{"compound": "Na2Al(OH)4Cl", "space_group": "P4/nmm", "method": "DFT (r2SCAN)", "remark": "without LO-TO splitting", "highest zone-center phonon [cm-1]": 3706}
{"compound": "AgCu3In4Te8", "space_group": "P1", "system": "holes", "method": "r2SCAN with spin–orbit coupling", "remark": "The undoped crystal's own electrons and holes change the coefficient by 10 μV/K or more up to 10¹⁸ per cm³ at 600 K and up to 10¹⁹ at 900 K, and the second set's often at heavier doping and lower temperature too. Those values, of which some even have their sign reversed, hang on the gap, and on giving electrons and holes the same relaxation time. r2SCAN usually makes a gap too narrow. HSE06 gives these bands a gap of 0.75 eV", "Seebeck coefficient at 600 K (doping 1e+18 per cm³) [μV/K]": 150, "Seebeck coefficient at 600 K (doping 1e+19 per cm³) [μV/K]": 339, "Seebeck coefficient at 600 K (doping 1e+20 per cm³) [μV/K]": 167, "Seebeck coefficient at 600 K (doping 1e+21 per cm³) [μV/K]": 55}